When a strontium-site vacancy in SrO2H2 in No. 62 (at the allowed chemical potentials that minimize its formation energy) is calculated with r2SCAN with HSE06 band edges (remark: further charges may be stable), the E_form at the VBM (q = +4) is 0.52 eV, the E_form at the VBM (q = +3) is 0.11 eV, the E_form at the VBM (q = +2) is 0.45 eV, the E_form at the VBM (q = +1) is 1.35 eV, the E_form at the VBM (q = 0) is 3.32 eV and the E_form at the VBM (q = -1) is 5.14 eV.
When a molybdenum-site vacancy in double perovskite MoMgSr2O6 in No. 87 (at the allowed chemical potentials that minimize its formation energy) is calculated with r2SCAN with HSE06 band edges (remark: further charges may be stable), the E_form at the VBM (q = +4) is 1.53 eV, the E_form at the VBM (q = +3) is 1.98 eV, the E_form at the VBM (q = +2) is 3.34 eV, the E_form at the VBM (q = +1) is 5.37 eV, the E_form at the VBM (q = 0) is 7.52 eV and the E_form at the VBM (q = -1) is 9.39 eV.
We ran r2SCAN+rVV10 with HSE06 band edges on hydrogen in an interstitial position in Cd2Mg2Te3Se in No. 5 (at the allowed chemical potentials that minimize its formation energy) and found that its E_form at the VBM (q = +1) is 0.68 eV and its E_form at the VBM (q = -1) is 3.23 eV.
When V on Zn's site in brannerite-type ZnV2O6 in C2/m (in the growth that favours it most) is calculated with r2SCAN with HSE06 band edges, the E_form at the VBM (q = +3) is -5.68 eV, the E_form at the VBM (q = +2) is -3.98 eV, the E_form at the VBM (q = +1) is -2.01 eV and the E_form at the VBM (q = 0) is 0.82 eV.
We ran r2SCAN with HSE06 band edges on Co on Ca's site in CaSeO4 in I41/a (in equilibrium with the phases into which the crystal would decompose) (remark: further charges may be stable) and found that its E_form at the VBM (q = +3) is 0.41 eV, its E_form at the VBM (q = +2) is 1.19 eV, its E_form at the VBM (q = +1) is 0.82 eV, its E_form at the VBM (q = 0) is 1.99 eV, its E_form at the VBM (q = -1) is 6.27 eV and its E_form at the VBM (q = -2) is 10.40 eV.
We ran r2SCAN+rVV10 with HSE06 band edges on a selenium antisite on the indium site in In2Te2Se in No. 9 (Wyck. 4a, frac. coords. 0.05 0.26 0.51, most defect-favoring growth limit) and found that its E_form at the VBM (q = +3) is 2.12 eV, its E_form at the VBM (q = +2) is 1.39 eV, its E_form at the VBM (q = +1) is 1.39 eV, its E_form at the VBM (q = 0) is 1.84 eV and its E_form at the VBM (q = -1) is 2.54 eV.
We ran r2SCAN with HSE06 band edges on hydrogen in an interstitial position in SrBi6O20P4 in No. 2 (at the allowed chemical potentials that minimize its formation energy) and found that its E_form at the VBM (q = +1) is -1.71 eV and its E_form at the VBM (q = -1) is 5.51 eV.
When a copper self-interstitial in CuAu-type InCuS2 (at the allowed chemical potentials that minimize its formation energy) is calculated with r2SCAN with HSE06 band edges, the E_form at the VBM (q = +1) is 0.54 eV and the E_form at the VBM (q = 0) is 1.66 eV.
When a substitutional arsenic impurity at the selenium site in chalcopyrite CuBSe2 (at the allowed chemical potentials that minimize its formation energy) is calculated with r2SCAN with HSE06 band edges, the E_form at the VBM (q = 0) is 0.77 eV and the E_form at the VBM (q = -1) is 1.57 eV.
When a substitutional phosphorus impurity at the sulfur site in Ag10Si3S11 in No. 2 (Wyckoff position 2i (0.28, 0.16, 0.61), at the chemical potential limit that most favours the defect) is calculated with r2SCAN with HSE06 band edges (remark: further charges may be stable), the E_form at the VBM (q = -1) is 1.85 eV.
When Co on Mg's site in Mg3WN4 in Pmn21 (site 4b at 0.25 0.33 0.5, in the growth that favours it most) is calculated with r2SCAN with HSE06 band edges, the E_form at the VBM (q = -3) is 15.05 eV.
When an oxygen self-interstitial in Rh2O3(II) (at the allowed chemical potentials that minimize its formation energy) is calculated with r2SCAN with HSE06 band edges, the E_form at the VBM (q = +2) is 2.86 eV, the E_form at the VBM (q = +1) is 3.79 eV, the E_form at the VBM (q = 0) is 4.40 eV, the E_form at the VBM (q = -1) is 6.86 eV and the E_form at the VBM (q = -2) is 9.12 eV.
We ran r2SCAN with HSE06 band edges on an antimony self-interstitial in SmLi3Sb2 in No. 164 (at the allowed chemical potentials that minimize its formation energy) (remark: further charges may be stable) and found that its E_form at the VBM (q = 0) is 3.36 eV and its E_form at the VBM (q = -1) is 3.37 eV.
When iron in an interstitial position in B1 PbS (at the allowed chemical potentials that minimize its formation energy) is calculated with r2SCAN+rVV10 with HSE06 band edges (remark: further charges may be stable), the E_form at the VBM (q = +3) is 0.55 eV, the E_form at the VBM (q = +2) is 0.69 eV and the E_form at the VBM (q = +1) is 1.40 eV.
When a substitutional bismuth impurity at the gallium site in wurtzite GaN in No. 186 (at the allowed chemical potentials that minimize its formation energy) is calculated with r2SCAN with HSE06 band edges (remark: further charges may be stable), the E_form at the VBM (q = +2) is 1.69 eV, the E_form at the VBM (q = +1) is 2.91 eV and the E_form at the VBM (q = 0) is 4.87 eV.
When a magnesium-site vacancy in Cd2HgMgS4 in No. 121 (at the allowed chemical potentials that minimize its formation energy) is calculated with r2SCAN+rVV10 with HSE06 band edges (remark: further charges may be stable), the E_form at the VBM (q = +4) is 0.24 eV, the E_form at the VBM (q = +3) is 0.37 eV, the E_form at the VBM (q = +2) is 0.45 eV, the E_form at the VBM (q = 0) is 1.90 eV and the E_form at the VBM (q = -2) is 4.33 eV.